| Compound | Symmetry | Method | Result |
|---|---|---|---|
| HgZn4STe4 | Imm2 | DFT (PBEsol) | conventional cell volume 544.0 Å³; number of formula units Z 2 |
| titanium dioxide-II | Pbcn | hybrid DFT (HSE06) | volume of the unit cell (12 atoms) 121.6 Å³; volume per atom 10.13 Å³ |
| PtCoO2 | R-3m | DFT-LDA | unit cell volume (hexagonal axes) 117.8 Å³; number of atoms in the cell 12 |
| Hf8AlGa3S2 | P1 | DFT (PBEsol) | volume of the conventional unit cell 258.8 Å³; number of formula units Z 1; volume per atom 18.49 Å³ |
| RbVF4 | P-62m | r²SCAN+U | cell volume (18 atoms) 293.0 Å³; volume per atom 16.28 Å³ |
| LaAuSb2 | P4/nmm | r²SCAN+SOC | cell volume V (Z = 2) 211.4 Å³; volume per atom 26.43 Å³ |
| BaMg2AgAl | I4mm | DFT-LDA | volume of the conventional unit cell (Z = 2) 251.8 Å³ |
| MnFe2Sn3 | Cmmm | DFT (r2SCAN) | unit cell volume (Z = 2) 224.4 Å³ |
| IrTaO5 | P21/c | r²SCAN+rVV10 | cell volume V (Z = 8) 624.4 Å³ |
| Cd2HgO3 | R-3m | DFT (r2SCAN) | unit cell volume (hexagonal axes, 18 atoms) 271.7 Å³ |
| Mg5ZnO6 | Cmmm | DFT (PBEsol) | unit cell volume 225.7 Å³; number of atoms in the cell 24 |
| KBrF2 | P63/mmc | PET-MAD-S 1.6 (machine-learned potential) | conventional cell volume (8 atoms) 193.2 Å³; volume per atom 24.15 Å³ |